DFT results

r2SCAN+D4 predicts that SO3 in P21/c has a unit cell volume (Z = 4) of 208.0 Å³.

DFT-LDA predicts that AgCu5 in P4/mmm has a unit-cell volume of 71.12 Å³ and a number of atoms in the cell of 6.

PBE+U predicts that Cs₃Mn₂NiO₆ in P1, no. 1 has a unit cell volume of 469.9 Å³ and a number of atoms in the cell of 24.

MACE-MPA-0 (machine-learned potential) predicts that CrPt₃ in P6₃/mmc, no. 194 has a cell volume (8 atoms) of 119.4 Å³.

r²SCAN predicts that Ca₃Fe₂O₆ in I4/mmm, no. 139 has a volume of the conventional unit cell (Z = 2) of 271.3 Å³.

WC predicts that NaSr₄B₃N₆ in Im3̄m, no. 229 has a unit cell volume of 423.5 Å³ and a number of atoms in the cell of 28.

r2SCAN+rVV10 predicts that K₂PdP₂ in Cmcm, no. 63 has a unit-cell volume of 514.2 Å³ and a number of atoms in the cell of 20.

GGA-PBEsol gives Ni₆AuAg₃Sn₂ in P3m1, no. 156 a volume of the conventional unit cell of 186.5 Å³ and a number of atoms in the cell of 12.

PBE+D3(BJ) predicts that ordered In₀.₇₅Ga₀.₂₅Sb in Amm2, no. 38 has a cell volume V of 540.7 Å³, a number of atoms in the cell of 16 and a volume per atom of 33.79 Å³.

r2SCAN+rVV10 predicts that Be₇SnTe₈ in P3m1, no. 156 has a cell volume V (Z = 1) of 380.5 Å³.

r²SCAN predicts that Ba₃OsN₃ in P6₃/m, no. 176 has a cell volume of 325.4 Å³, a number of atoms in the cell of 14 and a volume per atom of 23.24 Å³.

r²SCAN predicts that CaMg₃ in P6₃/mmc, no. 194 has a unit cell volume of 214.9 Å³, a number of formula units Z of 2 and a volume per atom of 26.86 Å³.

GGA-PBEsol gives AgCd₂GaO₄ in Ama2, no. 40 a volume of the conventional unit cell (Z = 4) of 474.3 Å³ and a volume per atom of 14.82 Å³.

r2SCAN+rVV10 predicts that Hg₂TeS in R3m, no. 160 has a cell volume V (hexagonal axes) of 360.6 Å³ and a number of formula units Z of 3.

optB86b-vdW gives O3-LiVO₂ a unit cell volume (hexagonal axes, Z = 3) of 103.0 Å³.

r²SCAN predicts that Pd₂C in R3̄m, no. 166 has a volume of the unit cell (hexagonal axes) of 214.4 Å³ and a number of atoms in the cell of 18.